First-principles data

[r2SCAN+SOC] nevskite (BiSe) (remark: The undoped crystal's own electrons and holes change the coefficient by 10 μV/K or more up to 10²⁰ per cm³ at 300 K, up to 10²⁰ at 600 K and up to 10²¹ at 900 K, and the second set's often at heavier doping and lower temperature too. Those values, of which some even have their sign reversed, hang on the overlap, and on giving electrons and holes the same relaxation time. r2SCAN can close a real gap. HSE06 gives these bands no gap): undoped Seebeck coefficient (a, 300 K) = -30 μV/K, undoped Seebeck coefficient (a, 600 K) = -35 μV/K, undoped Seebeck coefficient (a, 900 K) = -44 μV/K, undoped Seebeck coefficient (c, 300 K) = 24 μV/K, undoped Seebeck coefficient (c, 600 K) = -132 μV/K, undoped Seebeck coefficient (c, 900 K) = -198 μV/K
[r2SCAN+rVV10] P-3m1 Tm2O2S(0001) on P63/mmc MoTe2(0001): work of separation = 0.468 J/m², shortest distance across = 3.55 Å, interface dipole = 0.247 eV
[DFT-HSE06] gallium niobium oxide GaNbO4 (space group C2/m, monoclinic), Nb vacancy (remark: further charges may be stable): transition level above valence band (+3/0) = 1.24 eV, transition level below conduction band (+3/0) = 3.88 eV, transition level above valence band (0/-1) = 2.11 eV, transition level below conduction band (0/-1) = 3.01 eV, transition level above valence band (-1/-2) = 2.90 eV, transition level below conduction band (-1/-2) = 2.22 eV
[DFT-r2SCAN] La-In-Sn compound La2InSn (space group Imma, orthorhombic): plasma frequency = 2.86 eV, rms Fermi velocity = 3.95 ×10⁵ m/s, resistivity times mean free path = 26.0 ×10⁻¹⁶ Ω m², lowest plasma frequency = 2.76 eV, highest plasma frequency = 3.04 eV, resistivity times mean free path along best axis = 24.0 ×10⁻¹⁶ Ω m²